DFT results

[isotropic Eliashberg theory in r2SCAN] Dy3CS2 in C2/m, spin-orbit: if heavy: superconducting temperature by isotropic Eliashberg theory in r2SCAN, with any correction for spin-orbit coupling = 0.0 K
[isotropic Eliashberg theory in r2SCAN] Ti6Ru6AsP5 in P-62m, spin-orbit: if heavy: superconducting temperature by isotropic Eliashberg theory in r2SCAN, with any correction for spin-orbit coupling = 29.5 K
[isotropic Eliashberg theory in r2SCAN] Nb3C in Pmmn, no. 59: superconducting temperature by isotropic Eliashberg theory in r2SCAN, with any correction for spin-orbit coupling = 0.2 K
[isotropic Eliashberg theory in r2SCAN] Sc3MgZr4Tc16 in P3m1, no. 156, spin-orbit: if heavy: superconducting temperature by isotropic Eliashberg theory in r2SCAN, with any correction for spin-orbit coupling = 18.3 K